PET-OMat-S (machine-learned potential) run on AgHg2AlS4 [I-42m] finished: incompressibility = 55 GPa
r2SCAN+rVV10 run on orthorhombic LaGaO3 [Pnma] finished: isotropic modulus of rigidity = 89.2 GPa, orientation-averaged Young's modulus = 231 GPa, ν (polycrystalline) = 0.293, c11 = 306 GPa, c12 = 108 GPa, c13 = 118 GPa
r2SCAN with HSE06 band edges run on CuHg2BS4 [I-4], N on S's site, in the growth that favours it most finished: formation energy at the VBM for charge state +3 = 4.50 eV, formation energy at the VBM for charge state +1 = 3.69 eV, formation energy at the VBM for charge state -1 = 4.38 eV
r2SCAN run on TiMo3N4 [Pm-3m, #221], N(1s) photoemission peak, reference: TiN, in space group 225 finished: Fermi-referenced E_B = 397.51 eV, core-level ΔE_b = 0.34 eV, initial-state shift = 0.62 eV, BE shift due to core-hole screening = -0.28 eV
r2SCAN+rVV10 run on Fe2VTe3 [P2_1/m, #11] finished: number of electrons in occupied 3d states per Fe atom = 6.6, occupied Fe 3d band center relative to the Fermi level = -3.26 eV, number of electrons in occupied 3d states per V atom = 3.9, occupied V 3d band center relative to the Fermi level = -1.88 eV, number of electrons in occupied 5s states per Te atom = 1.8, occupied Te 5s band center relative to the Fermi level = -11.73 eV
r2SCAN+U run on CsTiF4 [P4/nmm, #129] finished: average Bader volume per Cs atom = 33.3 Å3, average Bader volume per Ti atom = 8.1 Å3, average Bader volume per F atom = 15.4 Å3
r2SCAN run on Ba2LaPN4 [P2_1/m, #11] finished: G = 30 GPa, Young's modulus (Y) = 77 GPa
r2SCAN+rVV10 with HSE06 band edges run on Ag3TaS4 [P-43m, #215], W on the Ta site (W_Ta) finished: zero-phonon transition energy for electron capture by the q = +1 defect = 1.53 eV, relaxation energy for electron capture in charge state +1 = 0.07 eV, peak emission energy E_em for electron capture at charge +1 (if radiative) = 1.45 eV, spectral width of the emission at T = 300 K (e⁻ capture, initial q = +1) = 0.14 eV
r2SCAN+U run on Bi2CrRhO6 [R3] finished: maximum local magnetic moment = 2.42 Bohr magnetons, net magnetization = 0.29 T, min(E_non-FM) − E_FM = 3 meV per magnetic atom
r2SCAN+rVV10 run on InSn2Se3 [I4/mmm, #139] finished: number of electrons in occupied 5s states per In atom = 1.4, occupied In 5s band center relative to the Fermi level = -4.51 eV, number of electrons in occupied 5p states per In atom = 1.4, number of electrons in occupied 5s states per Sn atom = 1.9, occupied Sn 5s band center relative to the Fermi level = -6.27 eV, number of electrons in occupied 5p states per Sn atom = 1.8
r2SCAN run on V3Co3O [Fd-3m, #227] finished: E_form = -0.62 eV/atom
r2SCAN run on La6RuAg5 [Cmmm, #65] finished: average net Bader charge per La atom = 1.27 e, average net Bader charge per Ru atom = -1.83 e, average net Bader charge per Ag atom = -1.15 e
r2SCAN run on Ba2LuBiO6 [R-3] finished: phonon cut-off frequency ν_max = 689 cm⁻¹, centroid of the phonon DOS = 261 cm⁻¹, θ_D (from mean phonon frequency) = 501 K, largest phonon DOS gap = 128 cm⁻¹, vibrational energy at 0 K = 48.6 meV/atom, heat capacity per unit mass at constant volume and 298 K = 0.281 J/(g K)
r2SCAN run on Y2MnRu3 [P6_3/mmc, #194] finished: E_form = -0.31 eV/atom
r2SCAN run on HfZrON2 [I4mm, #107] finished: √⟨u²⟩ per Cartesian component for Hf at 298 K = 0.065 angstrom, √⟨u²⟩ per Cartesian component for Zr at 298 K = 0.066 angstrom, √⟨u²⟩ per Cartesian component for O at 298 K = 0.123 angstrom, √⟨u²⟩ per Cartesian component for N at 298 K = 0.079 angstrom
r2SCAN run on Y6ScAl2 [C2/m, #12] finished: incompressibility = 49 GPa